Calculated properties

1. Sc2Sn3 intermetallic (Fdd2): r2SCAN meta-GGA calculated energy gap 0.00 eV
2. AsBi3Ga3In (Amm2): r2SCAN meta-GGA formation enthalpy -0.10 eV/atom
3. SrIrIn4 intermetallic (Pmma), valence-band holes: r²SCAN + spin-orbit coupling (remark: The undoped crystal's own electrons and holes change the coefficient by 10 μV/K or more up to 10²¹ per cm³ at 300 K, up to 10²¹ at 600 K and up to 10²¹ at 900 K, and the second set's often at heavier doping and lower temperature too. Those values hang on the overlap, and on giving electrons and holes the same relaxation time. HSE06 gives these bands no gap) Seebeck coefficient (1e+18 cm⁻³ doping, 300 K) 1 uV/K, Seebeck coefficient (1e+19 cm⁻³ doping, 300 K) 1 uV/K, Seebeck coefficient (1e+20 cm⁻³ doping, 300 K) 1 uV/K, Seebeck coefficient (1e+21 cm⁻³ doping, 300 K) 1 uV/K
4. VRh3 intermetallic (Pm-3m): r2SCAN meta-GGA ħΩ_p 5.7 eV, v_F,rms 0.57 ×10⁶ m/s, Allen–Dynes logarithmically averaged phonon energy 21 meV, root-mean-square phonon energy ħω_2 weighted by electron–phonon coupling 22 meV, λ⟨ω²⟩ 150 meV², λ-weighted median phonon energy 22 meV
5. CdLi2Se3SiTe (Cm): SevenNet-l3i5 (machine-learned potential) Hill shear modulus 11.90 GPa, Young's modulus (Voigt–Reuss–Hill average) 31.58 GPa, highest Γ-point phonon frequency of the simulation cell 411.4 cm-1, ν (Hill average) 0.327, speed of sound (longitudinal, polycrystalline) 3.357 km/s, transverse acoustic velocity v_T in polycrystalline form 1.701 km/s
6. BiMoO4F (P21/c): r2SCAN meta-GGA calculated smallest direct band-gap energy E_g,dir 3.47 eV, calculated band-gap energy (incl. SOC) 3.07 eV
7. Ge2O7Y2 (C2/m): DFT (PBEsol) softest optical mode frequency at q = 0 (negative if unstable) -28.71 cm-1, mean electronic dielectric constant ε_∞ 3.544, direction-averaged n(0) 1.883 [expt.: Ge2O7Y2 (P41212): refractive index = 1.84]
8. SrPdAgZn intermetallic (R3m): r2SCAN meta-GGA elastic stiffness C11 107 GPa, elastic stiffness C12 47.7 GPa, elastic stiffness C13 31.2 GPa, elastic stiffness C33 64.8 GPa, elastic stiffness C44 17.7 GPa, elastic stiffness C14 3.5 GPa
9. TiNb4O5 (P4/mmm), spin-orbit: if heavy: r²SCAN with the coupling to phonons linear specific heat coefficient γ_el (r2SCAN, incl. any SOC correction) 10.23 mJ/(mol K²)
10. Zr3TiN (Pm-3m): r2SCAN meta-GGA imaginary part of the interband dielectric function at 3 eV 16, imaginary part of the interband dielectric function at 5 eV 6.5
11. ordered BiOI0.25Cl0.75 (P4mm): r²SCAN+rVV10 energy separation ΔE to the next valence band 0.55 eV
12. rubidium sodium copper bromide (Rb2NaCuBr5) (Cmc21): r²SCAN+U+rVV10 μ_0M_s 0.040 T